Computed values

According to r²SCAN+rVV10, rhombohedral AcMg3Bi3 (R-3, #148) has a field gradient Vzz (Ac) of -1.56 ×10²¹ V/m², a field gradient's asymmetry (Ac) of 0.00, a field gradient Vzz (Mg) of -0.37 ×10²¹ V/m², a field gradient's asymmetry (Mg) of 0.13, a quadrupole coupling size (Mg) of 1.78 MHz and a highest NQR line (Mg) of 0.532 MHz.
According to DFT (r2SCAN), La3AgC (C2/m) has a field gradient Vzz (Ag) of -10.9 ×10²¹ V/m², a field gradient's asymmetry (Ag) of 0.03, a field gradient Vzz (C) of 0.11 ×10²¹ V/m² and a field gradient's asymmetry (C) of 0.87.
At the DFT (r2SCAN) level, orthorhombic TlSn2SbO8 (Cmmm, #65) shows a field gradient Vzz (Tl) of 23.9 ×10²¹ V/m², a field gradient's asymmetry (Tl) of 0.49, a field gradient Vzz (Sn) of 6.97 ×10²¹ V/m², a field gradient's asymmetry (Sn) of 0.48, a field gradient Vzz (Sb) of 7.69 ×10²¹ V/m² and a field gradient's asymmetry (Sb) of 0.08.
According to r²SCAN+U, monoclinic AgFeP2O7 (P21/c, #14) has a field gradient Vzz (Ag) of -7.57 ×10²¹ V/m², a field gradient's asymmetry (Ag) of 0.25, a field gradient Vzz (Fe) of 0.85 ×10²¹ V/m² and a field gradient's asymmetry (Fe) of 0.89.
At the DFT (r2SCAN) level, SrRh2Zn (R-3m) shows a field gradient Vzz (Zn) of 9.68 ×10²¹ V/m², a field gradient's asymmetry (Zn) of 0.00, a quadrupole coupling size (Zn) of 28.6 MHz and a highest NQR line (Zn) of 8.57 MHz.
At the r²SCAN+rVV10 level, rhombohedral Li2TlAsBr6 (R-3, #148) shows a field gradient Vzz (As) of 0.22 ×10²¹ V/m², a field gradient's asymmetry (As) of 0.00, a quadrupole coupling size (As) of 1.67 MHz, a highest NQR line (As) of 0.835 MHz, a field gradient Vzz (Br) of 27.5 ×10²¹ V/m² and a field gradient's asymmetry (Br) of 0.13.
According to DFT (r2SCAN), monoclinic SrMn3Al9 (C2/m, #12) has a field gradient Vzz (Sr) of 2.97 ×10²¹ V/m², a field gradient's asymmetry (Sr) of 0.63, a quadrupole coupling size (Sr) of 21.9 MHz and a highest NQR line (Sr) of 3.53 MHz.
According to DFT (r2SCAN), orthorhombic Y5MgIn6 (Immm, #71) has a field gradient Vzz (Mg) of -1.00 ×10²¹ V/m², a field gradient's asymmetry (Mg) of 0.45, a quadrupole coupling size (Mg) of 4.80 MHz and a highest NQR line (Mg) of 1.39 MHz.
At the DFT (r2SCAN) level, monoclinic Sc2MnGeSi (C2/m, #12) shows a field gradient Vzz (Mn) of -1.82 ×10²¹ V/m², a field gradient's asymmetry (Mn) of 0.89, a quadrupole coupling size (Mn) of 14.5 MHz, a highest NQR line (Mn) of 3.90 MHz, a field gradient Vzz (Ge) of 10.1 ×10²¹ V/m² and a field gradient's asymmetry (Ge) of 0.30.
At the r²SCAN+rVV10 level, monoclinic Na2CaRuCl8 (P2/m, #10) shows a field gradient Vzz (Na) of 0.51 ×10²¹ V/m², a field gradient's asymmetry (Na) of 0.53, a quadrupole coupling size (Na) of 1.29 MHz, a highest NQR line (Na) of 0.677 MHz, a field gradient Vzz (Ca) of -4.54 ×10²¹ V/m² and a field gradient's asymmetry (Ca) of 0.76.
According to DFT (r2SCAN), rhombohedral Mg2Hf2Rh3 (R-3m, #166) has a field gradient Vzz (Mg) of -1.37 ×10²¹ V/m², a field gradient's asymmetry (Mg) of 0.00, a quadrupole coupling size (Mg) of 6.58 MHz, a highest NQR line (Mg) of 1.97 MHz, a field gradient Vzz (Hf) of 20.5 ×10²¹ V/m² and a field gradient's asymmetry (Hf) of 0.00.
At the r²SCAN+rVV10 level, orthorhombic Ca4BiNTe (Cmcm, #63) shows a field gradient Vzz (Bi) of -12.5 ×10²¹ V/m², a field gradient's asymmetry (Bi) of 0.19, a quadrupole coupling size (Bi) of 127 MHz, a highest NQR line (Bi) of 21.1 MHz, a field gradient Vzz (N) of 1.34 ×10²¹ V/m² and a field gradient's asymmetry (N) of 0.04.
According to DFT (r2SCAN), cubic ordered V2W0.5Mo0.5 (F-43m, #216) has a field gradient Vzz (V) of 1.40 ×10²¹ V/m², a field gradient's asymmetry (V) of 0.00, a quadrupole coupling size (V) of 1.75 MHz, a highest NQR line (V) of 0.376 MHz, a field gradient Vzz (W) of 0.00 ×10²¹ V/m² and a field gradient Vzz (Mo) of 0.00 ×10²¹ V/m².
According to r²SCAN+rVV10, trigonal NaMgInBr6 (P-31c, #163) has a field gradient Vzz (Br) of -21.5 ×10²¹ V/m², a field gradient's asymmetry (Br) of 0.99, a quadrupole coupling size (Br) of 160 MHz and a highest NQR line (Br) of 92.3 MHz.
According to DFT (r2SCAN), orthorhombic La2CuSi3 (Fmmm, #69) has a field gradient Vzz (Cu) of 1.86 ×10²¹ V/m², a field gradient's asymmetry (Cu) of 0.01, a quadrupole coupling size (Cu) of 9.90 MHz and a highest NQR line (Cu) of 4.95 MHz.
According to DFT (r2SCAN), tetragonal ZrTiAgAu (P4mm, #99) has a field gradient Vzz (Zr) of 3.82 ×10²¹ V/m², a field gradient's asymmetry (Zr) of 0.00, a quadrupole coupling size (Zr) of 16.3 MHz, a highest NQR line (Zr) of 4.88 MHz, a field gradient Vzz (Ti) of 1.74 ×10²¹ V/m² and a field gradient's asymmetry (Ti) of 0.00.
According to DFT (r2SCAN), orthorhombic Zr3CoN (Cmcm, #63) has a field gradient Vzz (Co) of -6.31 ×10²¹ V/m², a field gradient's asymmetry (Co) of 0.99, a quadrupole coupling size (Co) of 64.1 MHz, a highest NQR line (Co) of 12.3 MHz, a field gradient Vzz (N) of -0.50 ×10²¹ V/m² and a field gradient's asymmetry (N) of 0.20.
At the r²SCAN+rVV10 level, C13H10N2O6S (P-1) shows a field gradient Vzz (S) of 4.90 ×10²¹ V/m², a field gradient's asymmetry (S) of 0.19, a quadrupole coupling size (S) of 8.22 MHz and a highest NQR line (S) of 4.14 MHz.
At the r²SCAN+rVV10 level, rhombohedral C21H30AuF6Sb (R3, #146) shows a field gradient Vzz (Sb) of -0.26 ×10²¹ V/m², a field gradient's asymmetry (Sb) of 0.00, a quadrupole coupling size (Sb) of 3.38 MHz and a highest NQR line (Sb) of 1.01 MHz.
At the DFT (r2SCAN) level, tetragonal YScO2S (P4mm, #99) shows a field gradient Vzz (Y) of 5.44 ×10²¹ V/m², a field gradient's asymmetry (Y) of 0.00, a field gradient Vzz (Sc) of 3.82 ×10²¹ V/m², a field gradient's asymmetry (Sc) of 0.00, a quadrupole coupling size (Sc) of 20.3 MHz and a highest NQR line (Sc) of 4.35 MHz.
At the DFT (r2SCAN) level, CaSO4 (P6422) shows a field gradient Vzz (Ca) of -2.80 ×10²¹ V/m², a field gradient's asymmetry (Ca) of 0.01, a quadrupole coupling size (Ca) of 2.76 MHz, a highest NQR line (Ca) of 0.591 MHz, a field gradient Vzz (S) of 0.26 ×10²¹ V/m² and a field gradient's asymmetry (S) of 0.78.
According to DFT (r2SCAN), V2Co3Ni3 (Pmmm) has a field gradient Vzz (V) of 0.17 ×10²¹ V/m², a field gradient's asymmetry (V) of 0.14, a quadrupole coupling size (V) of 0.216 MHz and a highest NQR line (V) of 0.046 MHz.
At the DFT (r2SCAN) level, monoclinic AgZn4Ga5 (C2/m, #12) shows a field gradient Vzz (Ag) of -0.90 ×10²¹ V/m² and a field gradient's asymmetry (Ag) of 0.06.
According to DFT (r2SCAN), orthorhombic Ba3Ga2Al3 (Cmcm, #63) has a field gradient Vzz (Ga) of 3.61 ×10²¹ V/m², a field gradient's asymmetry (Ga) of 0.17, a quadrupole coupling size (Ga) of 14.9 MHz and a highest NQR line (Ga) of 7.50 MHz.